Simulation summary

LaCoO3 [P-1]
functional: r²SCAN+U
decomposition energy (negative if stable): 5 meV per atom
Fermi-level density of states: 0.02 per eV per atom

La3SbTe3 [C2]
functional: r²SCAN+rVV10
decomposition energy (negative if stable): -19 meV per atom

In2Mg4Cs2P3 [I4/mmm]
functional: r²SCAN+rVV10
decomposition energy (negative if stable): 66 meV per atom
Fermi-level density of states: 0.25 per eV per atom

RhCs3ClF5 [Cm]
functional: r²SCAN+rVV10
decomposition energy (negative if stable): 12 meV per atom

BiHgNa [P6_3/mmc]
functional: r2SCAN meta-GGA
decomposition energy (negative if stable): 61 meV per atom

VMn2F6 [P4_2/mnm]
functional: r2SCAN meta-GGA
decomposition energy (negative if stable): 2 meV per atom

BaTl2 [Imma]
functional: r2SCAN meta-GGA
decomposition energy (negative if stable): 12 meV per atom

(C4H4N2)(I2) [P-1]
functional: r²SCAN+D4
decomposition energy (negative if stable): 345 meV per atom

Mn2CdO3 [Imm2]
functional: r²SCAN+U
decomposition energy (negative if stable): 45 meV per atom

RbTaWO6 [Ima2]
functional: r2SCAN meta-GGA
decomposition energy (negative if stable): -30 meV per atom

RaLiCl3 [I4/mcm]
functional: r2SCAN meta-GGA
decomposition energy (negative if stable): 14 meV per atom

rubidium tetrafluoroborate [P4_2/nmc]
functional: r2SCAN meta-GGA
decomposition energy (negative if stable): 11 meV per atom

Zn4P2Se [I-4m2]
functional: r2SCAN meta-GGA
decomposition energy (negative if stable): 49 meV per atom

LaCaBa2Sb3 [P3c1]
functional: r²SCAN+rVV10
decomposition energy (negative if stable): 29 meV per atom

V3BN [Cmcm]
functional: r2SCAN meta-GGA
decomposition energy (negative if stable): 26 meV per atom
Fermi-level density of states: 0.48 per eV per atom

Ba4CaTl2Sb [I4/mcm]
functional: r²SCAN+rVV10
decomposition energy (negative if stable): 31 meV per atom
Fermi-level density of states: 0.27 per eV per atom

Mg2Ru5Sn3 [C2/m]
functional: r2SCAN meta-GGA
decomposition energy (negative if stable): 20 meV per atom
Fermi-level density of states: 0.88 per eV per atom

Cs2WS4 [Pm]
functional: r²SCAN+rVV10
decomposition energy (negative if stable): 35 meV per atom

trifluorosilanol [C222_1]
functional: r²SCAN+rVV10
decomposition energy (negative if stable): 24 meV per atom

Al2InAs3 [Imm2]
functional: r²SCAN+rVV10
decomposition energy (negative if stable): 4 meV per atom

Ca2SrSiH2 [Pnma]
functional: r2SCAN meta-GGA
decomposition energy (negative if stable): 33 meV per atom

N2S3As2F12 [P1]
functional: r²SCAN+D4
decomposition energy (negative if stable): 91 meV per atom

ordered VI0.5Br1.5 [Pc]
functional: r2SCAN meta-GGA
decomposition energy (negative if stable): 104 meV per atom

Pb2UO5 [C2/c]
functional: r2SCAN meta-GGA
decomposition energy (negative if stable): 12 meV per atom

TlLi6Sb [R-3m]
functional: r2SCAN meta-GGA
decomposition energy (negative if stable): 32 meV per atom
Fermi-level density of states: 0.26 per eV per atom

Ca5Mn3Tc8O24 [R3]
functional: r2SCAN meta-GGA
decomposition energy (negative if stable): 48 meV per atom

CsPCl6 [R-3]
functional: r²SCAN+rVV10
decomposition energy (negative if stable): 21 meV per atom

Be4ScLaC4 [P4/mmm]
functional: r2SCAN meta-GGA
decomposition energy (negative if stable): 78 meV per atom
Fermi-level density of states: 0.29 per eV per atom

FeClF [P2_1]
functional: r²SCAN+U
decomposition energy (negative if stable): 106 meV per atom